Calculated properties

crystal & space group & system & method & remark & result \\
\hline
CoN2F2 & P-3m1 & - & r2SCAN+rVV10 & - & G 8.4 GPa; E 23.1 GPa; Poisson's ratio ν 0.37; mass per unit volume 3.05 g/cm³; K 21.0 GPa; universal elastic anisotropy index 46 \\
W2RuPd2Si4 & P3m1 & - & LDA & - & atomic volume 15.9 Å³ per atom \\
NaSbTeSe & R3m & - & r2SCAN+rVV10 & - & E_hull 15 meV/atom; cohesive energy 2.91 eV atom⁻¹; mass per unit volume 5.18 g/cm³; E_form (SOC) -0.618 eV atom⁻¹ \\
Ta3TiMo2 & P4/mmm & - & GGA-PBEsol & - & compression modulus 204 GPa \\
Zr2Rh3Au & P-3m1 & - & r²SCAN & - & DOS(EF) 0.32 per eV per atom \\
Ni3CrSe4 & P-43m & - & r2SCAN with spin–orbit coupling & - & Ni orbital moment for magnetization along the c axis 0.056 μB; Ni orbital moment for magnetization along the a axis 0.048 μB \\
NiPd & R-3m & lattice parameters set to NiCu values & GGA-PBEsol & - & wavenumber of the lowest-lying optical phonon at the Brillouin zone centre (negative if imaginary) 92.66 1/cm \\
amorphous germanium-silicon-selenium (36 at.% Ge, 14 at.% Si and 50 at.% Se) & - & - & r2SCAN+rVV10 & a learned potential made the glass; its conductivities tend to be high & k_min(300 K) in the Cahill-Pohl model 0.37 W/(m·K); Cahill-Pohl minimum thermal conductivity at high temperature 0.38 W/(m·K); longitudinal acoustic (LA) sound velocity vLA 2.87 km s⁻¹; transverse elastic wave velocity 1.61 km s⁻¹ \\
C7H5ONS & P21 & - & r2SCAN+rVV10 & - & carbon 2p occupation number per atom 2.7; occupied C 2p band centre relative to the VBM -5.21 eV; hydrogen 1s occupation number per atom 0.7; occupied H 1s band centre relative to the VBM -6.41 eV; oxygen 2p occupation number per atom 4.3; occupied O 2p band centre relative to the VBM -6.23 eV \\
CdIn2S4 & Fd-3m & absolute temperature 300 K & r²SCAN & - & phonon frequency below which 50% of the heat is carried for a grain size of 100 nm 47 1/cm; phonon frequency below which 90% of the heat is carried for a grain size of 100 nm 136 1/cm \\
Y2Hf2O5S2 & I4/mmm & holes & HSE06 with spin–orbit coupling & - & 600 K Seebeck coefficient when doped to 1e+18 carriers per cubic centimeter 605 uV/K; 600 K Seebeck coefficient when doped to 1e+19 carriers per cubic centimeter 407 uV/K; 600 K Seebeck coefficient when doped to 1e+20 carriers per cubic centimeter 218 uV/K; 600 K Seebeck coefficient when doped to 1e+21 carriers per cubic centimeter 56 uV/K \\
SnAu & Pm-3m & (110) surface plane, t_film = 14.8 Å & r²SCAN & - & work function 4.38 eV \\
CaLa2MgNi & P4/mmm & - & r²SCAN & - & ρλ product along the least favorable axis 19.7 ×10⁻¹⁶ Ω m² \\
In2Ga3As4Sb & R3m & -1% biaxial strain in the (0001) plane & SG4 & - & elastic strain energy 2.063 meV/atom; mean in-plane normal stress in the tension-positive convention -1.224 GPa \\
BaAu2S2 & I41/amd & (001) surface, ending in half a plane of Au over BaS2 & r2SCAN+rVV10 & - & change in distance of the outermost Au atoms from the slab midplane on relaxation -1.87 angstrom \\
Ti4Nb2Ga3C3 & C2/c & - & r²SCAN & - & mean Bader basin volume V_Bader of Ti 9.6 Å³; mean Bader basin volume V_Bader of Nb 13.9 Å³; mean Bader basin volume V_Bader of Ga 20.9 Å³; mean Bader basin volume V_Bader of C 12.4 Å³ \\
spinel CdIn2O4 & Fd-3m & -1.2% biaxial strain in the (111) plane & GGA-PBEsol & - & wavenumber of the lowest-lying optical phonon at the Brillouin zone centre (negative if imaginary) 76.62 1/cm \\
C4H8N2O4 & C2/m & shear strain of +1.2% between the [100] and [010] directions & OFR2 & doubtful & electron effective mass 1.83 m_0 \\
BaAgScTe3 & Cmcm & - & r2SCAN+rVV10 & - & E_hull 21 meV/atom; cohesive energy 4.20 eV atom⁻¹; mass per unit volume 6.15 g/cm³; E_form (SOC) -1.342 eV atom⁻¹ \\
Rb2CuCl3 & Pnma & electrons & r2SCAN with spin–orbit coupling & - & 600 K Seebeck coefficient when doped to 1e+18 carriers per cubic centimeter -479 uV/K; 600 K Seebeck coefficient when doped to 1e+19 carriers per cubic centimeter -284 uV/K; 600 K Seebeck coefficient when doped to 1e+20 carriers per cubic centimeter -116 uV/K \\
Sr3YPd8 & R3m & - & r²SCAN & - & absorption cross section per unit volume of a small sphere in water from 400 to 700 nm 19 μm²/μm³; absorption cross section per unit volume of a small sphere in water from 700 to 1350 nm 5.0 μm²/μm³ \\
La6IrAu2 & P21/c & - & r²SCAN & - & volume magnetization μ0M 0.018 T; spin polarisation at the Fermi level -3 % \\
Mg3Ti2O7 & Cmc21 & - & r²SCAN & - & elastic constant C11 311 GPa; elastic constant C12 91.1 GPa; elastic constant C13 115 GPa; elastic constant C22 286 GPa; elastic constant C23 101 GPa; elastic constant C33 326 GPa \\
Si(001) with a HfSi2 overlayer, with segregated H & - & - & r²SCAN & - & interface energy 1.14 J m⁻² \\